compound & symmetry & method & result \\
\hline
Sc2RuAg2 & I4/mmm & r2SCAN & worst-axis resistivity scaling figure of merit ρ0 × λ 19.1 ×10⁻¹⁶ Ω m² \\
Ca₈Al & I4/mmm, no. 139 & r2SCAN & worst-axis resistivity scaling figure of merit ρ0 × λ 27.9 ×10⁻¹⁶ Ω m² \\
Ca₃Ag₂Sn₄ & C2/m, no. 12 & r2SCAN & worst-axis resistivity scaling figure of merit ρ0 × λ 59.8 ×10⁻¹⁶ Ω m² \\
TaRhIr₂ & P4/mmm, no. 123 & r2SCAN & worst-axis resistivity scaling figure of merit ρ0 × λ 13.2 ×10⁻¹⁶ Ω m² \\
TaFeNiRu & Pmmm, no. 47 & r2SCAN & worst-axis resistivity scaling figure of merit ρ0 × λ 13.5 ×10⁻¹⁶ Ω m²; transport spin polarization -41 % \\
Rh₄Pt₃Zn & C2/m, no. 12 & r2SCAN & worst-axis resistivity scaling figure of merit ρ0 × λ 10.1 ×10⁻¹⁶ Ω m² \\
Y₅ZrRh₆ & Immm, no. 71 & r2SCAN & worst-axis resistivity scaling figure of merit ρ0 × λ 15.1 ×10⁻¹⁶ Ω m² \\
Zr₄Pt₂O & I4/mmm, no. 139 & r2SCAN & worst-axis resistivity scaling figure of merit ρ0 × λ 57.1 ×10⁻¹⁶ Ω m² \\
TiMoB2 & Amm2 & r2SCAN & worst-axis resistivity scaling figure of merit ρ0 × λ 31.3 ×10⁻¹⁶ Ω m² \\
YAu₇Ga₅ & Imm2, no. 44 & r2SCAN & worst-axis resistivity scaling figure of merit ρ0 × λ 27.7 ×10⁻¹⁶ Ω m² \\
TaPd₁₂In₃ & P4/mmm, no. 123 & r2SCAN & worst-axis resistivity scaling figure of merit ρ0 × λ 52.9 ×10⁻¹⁶ Ω m² \\
Mg₈Ag₂Ga & Immm, no. 71 & r2SCAN & worst-axis resistivity scaling figure of merit ρ0 × λ 17.1 ×10⁻¹⁶ Ω m² \\
Sr₅Al₉ & R-3m, no. 166 & r2SCAN & worst-axis resistivity scaling figure of merit ρ0 × λ 93.0 ×10⁻¹⁶ Ω m² \\
YPd₄Pt & C2/m, no. 12 & r2SCAN & worst-axis resistivity scaling figure of merit ρ0 × λ 18.5 ×10⁻¹⁶ Ω m² \\
Sr₃Al₃Si₂ & Cmcm, no. 63 & r2SCAN & worst-axis resistivity scaling figure of merit ρ0 × λ 99.7 ×10⁻¹⁶ Ω m² \\
Mg8Ir2Pd & Immm & r2SCAN & worst-axis resistivity scaling figure of merit ρ0 × λ 19.4 ×10⁻¹⁶ Ω m² \\
CoRh₂Pt₆ & C2/m, no. 12 & r2SCAN & worst-axis resistivity scaling figure of merit ρ0 × λ 15.9 ×10⁻¹⁶ Ω m² \\
D019 MoRh₃ & - & r2SCAN & worst-axis resistivity scaling figure of merit ρ0 × λ 9.75 ×10⁻¹⁶ Ω m² \\
V₂NiPd₉ & P4/mmm, no. 123 & r2SCAN & worst-axis resistivity scaling figure of merit ρ0 × λ 21.4 ×10⁻¹⁶ Ω m² \\
PuTc₄As₂ & Cmmm, no. 65 & r2SCAN & worst-axis resistivity scaling figure of merit ρ0 × λ 194 ×10⁻¹⁶ Ω m² \\
BaAg₂Sn & R-3m, no. 166 & r2SCAN & worst-axis resistivity scaling figure of merit ρ0 × λ 61.3 ×10⁻¹⁶ Ω m² \\
CeNiSb₂ & P2₁/m, no. 11 & r2SCAN & worst-axis resistivity scaling figure of merit ρ0 × λ 53.1 ×10⁻¹⁶ Ω m² \\
Ba2PdGe & Amm2 & r2SCAN & worst-axis resistivity scaling figure of merit ρ0 × λ 112 ×10⁻¹⁶ Ω m² \\
Y₃Pd₃Cu & Imm2, no. 44 & r2SCAN & worst-axis resistivity scaling figure of merit ρ0 × λ 24.2 ×10⁻¹⁶ Ω m² \\